NpPb2LiTe4 [P2/m] was studied in r2SCAN+rVV10, where its computed direct gap Eg^dir equals 1.05 eV and its computed electronic band gap Eg with SOC included equals 0.45 eV.
C12H14Cl4CuF2N2 [P21/c] was studied in r2SCAN+rVV10, where its spontaneous magnetization equals 0.031 T.
Within DFT (r2SCAN), Ag3YCa2 [P4/mmm] is found to have a highest phonon energy ħω_max of 24 meV.
Within DFT (r2SCAN), Ga4Zr8CN3 [P-3m1] is found to have an average imaginary part of the interband relative permittivity (800–2500 nm) of 28.
NaSn5 [P-421m] was studied in Eliashberg theory (on r2SCAN's linear response, with PBEsol's spin-orbit correction), where its Sommerfeld constant from r2SCAN with any spin-orbit coupling correction included equals 3.64 mJ/(mol K²), its superconducting transition temperature from anisotropic Eliashberg theory in r2SCAN, including any correction for spin-orbit coupling equals 1.6 K, its EPC constant λ (r2SCAN, SOC-corrected where applicable) equals 0.54, its Tc from the isotropic Eliashberg equations using r2SCAN with any SOC correction applied equals 0.9 K, its clean-limit London penetration depth (r2SCAN, with any spin-orbit correction) equals 58 nm and its r2SCAN superconducting coherence length in the clean limit, including any spin-orbit correction equals 1078 nm.
Zn2RhCe [Cmcm] was studied in DFT (r2SCAN) (remark: the magnetic order is undecided), where its net spin moment equals 0.00 μ_B/atom.
V2Ni2SrO8 [I41cd] was studied in r2SCAN+U, where its T_MFA equals 64 K, its Weiss temperature θW equals -52 K, its magnon bandwidth equals 17 meV, its maximum magnon velocity v_max equals 4.6 km s⁻¹ and its magnon velocity (minimum) equals 0.71 km s⁻¹.
Within DFT (r2SCAN), In2MoO10Te2 [P21/c] is found to have a calculated density of 5.92 g/cm3, an energy relative to the most stable decomposition products of 6 meV atom⁻¹ and a crystal binding energy relative to isolated atoms of 4.52 eV per atom.
A (0001) slab of Tl4Pd2Li3 [P-3m1] was studied in DFT (r2SCAN), where its γ_surf equals 0.51 J m⁻².
CoNiS2 [P-4m2] (+0.5% [100] uniaxial strain) was studied in r2SCAN+rVV10, where its net spin moment equals 0.00 μ_B/atom.
Within r2SCAN+rVV10 with HSE06 band edges, calcium cyanamide (01-12) [R-3m] with a titanium nitride (100) [Fm-3m] overlayer (remark: this method failed a lab check: a barrier's change between two metals on one substrate) is found to have a barrier height ΦBn of 1.82 eV and a barrier height ΦBp of 3.03 eV.
Within DFT (r2SCAN), Be2MgPuH8 [P-3] is found to have a volume of 9.4 Å³ per atom.